First-principles data

At the HSEsol level, Mg3Pd4Cd2 (P-3m1) shows a unit cell volume (Z = 1) of 147.5 Å³. According to PBEsol, lanthanum sulfide (La2S3) (C2/m) has a unit cell volume of 611.3 Å³ and a number of formula units Z of 4. At the r²SCAN level, PrMo2SbO9 (C2/c) shows a unit cell volume (Z = 8) of 1747 Å³. According to PBE, Ca2Co2Ga (C2/c) has a unit cell volume of 388.8 Å³, a number of formula units Z of 4 and a volume per atom of 19.44 Å³. At the HSE06 level, AgAlTe2 (P3m1) shows a unit cell volume (Z = 1) of 107.5 Å³. According to PBE, rhombohedral bismuth has a unit cell volume (hexagonal axes, 6 atoms) of 221.6 Å³. At the r²SCAN level, Ca4HfAs4 (P21/c) shows a unit cell volume of 960.5 Å³, a number of formula units Z of 4 and a volume per atom of 26.68 Å³. At the r²SCAN level, Ga4Al3N5As2 (Cm) shows a unit cell volume (Z = 2) of 381.1 Å³. At the r²SCAN+rVV10 level, orthorhombic palladium diselenide shows a unit cell volume (12 atoms) of 263.2 Å³ and a volume per atom of 21.93 Å³. At the PBEsol level, SrAg2Al (R3m) shows a unit cell volume (hexagonal axes) of 294.3 Å³, a number of atoms in the cell of 12 and a volume per atom of 24.53 Å³. According to r²SCAN+U, MgVSi2O6 (C2/c) has a unit cell volume (40 atoms) of 443.6 Å³. At the PBE0 level, alpha-gallium oxide shows a unit cell volume (hexagonal axes, Z = 6) of 288.6 Å³.